formula & symmetry & case & theory & remark & result \\
\hline
SnGeO4 & I-4 & - & GW (G0W0 from HSE06) & - & onset energy of strong light absorption (abs. coeff. 10/μm) 6.692 eV; reflectivity R(λ = 589 nm) 4.616 %; refractive index at 589 nm 1.547; extinction coefficient k at 589 nm 0.000; refractive index at 193 nm 1.883; extinction coefficient k at 193 nm 0.013 \\
V$_{3}$InSb$_{5}$ & P6/mmm, #191 & - & r²SCAN+rVV10 & - & Re(ε) at 633 nm 3.3; imaginary part of the dielectric constant at a wavelength of 633 nm 19 \\
Sc$_{2}$Ru$_{2}$Al & Immm, #71 & - & r²SCAN & - & 450 nm reflectance 54 %; 550 nm reflectance 55 %; 633 nm reflectance 56 %; 650 nm reflectance 55 % \\
Na$_{2}$LiNpCl$_{8}$ & P2/m, #10 & - & r²SCAN+U & - & μ$_{0M}$ 0.071 T \\
Ba$_{8}$RhP$_{3}$Br$_{4}$ & R-3m, #166 & - & HSE06 & - & calculated energy band gap 1.91 eV \\
KLi$_{3}$Ni$_{4}$F$_{12}$ & Im-3, #204 & - & r²SCAN+U & - & DOS effective mass m$_{d}$* of the conduction band 14 m_0; effective density of states at the conduction band edge at 300 K 1.3e+21 cm⁻³; energy difference from the first conduction band to the next with the same spin 0.00 eV; effective hole mass 6.4 m_0; density-of-states mass m$_{d}$* for holes 12 m_0; hole effective density of states (Nv) at 300 K 1e+21 cm⁻³ \\
Cs2CeBi2S6 & C2/m, #12 & - & r²SCAN+rVV10 & - & ⟨q$_{Bader}$⟩(Cs) 0.82 e; ⟨q$_{Bader}$⟩(Ce) 1.96 e; ⟨q$_{Bader}$⟩(Bi) 1.38 e; ⟨q$_{Bader}$⟩(S) -1.06 e \\
Rb2TlMg2Br7 & I4/mmm & - & r²SCAN shifted to the HSE06 gap + spin-orbit coupling & - & threshold energy for direct absorption of 1 per micrometer 4.45 eV; calculated onset–gap separation (E$_{onset}$ − E$_{gap}$) 0.06 eV; threshold energy for direct absorption of 10 per micrometer 4.85 eV; direct absorption coefficient at 589 nm 0.00 per μm; limiting efficiency of a 0.5-micrometre-thick solar cell based on the direct absorption spectrum 0.0 % \\
ZnMn$_{2}$O$_{4}$ (zinc manganite) & I4$_{1}$/amd, #141 & (101) surface plane, terminated by a half layer of Mn, with Zn beneath, from the bulk band edges & HSE06 & - & surface ionization potential (IP) 4.97 eV \\
PdAu$_{2}$Zn & I4/mmm, #139 & - & r²SCAN & - & resistivity–mean free path product along the worst axis 12.6 ×10⁻¹⁶ Ω m² \\
GeO2 & - & Pd migration by the interstitial mechanism, α-quartz, charge +2 & HSE06 & this method missed its lab check & E$_{mig}$ for diffusion along [0 0 1] 0.86 eV \\
Ni$_{2}$NbO$_{5}$ & Pbcn, #60 & - & HSE06 & - & enthalpy of formation -1.93 eV atom⁻¹ \\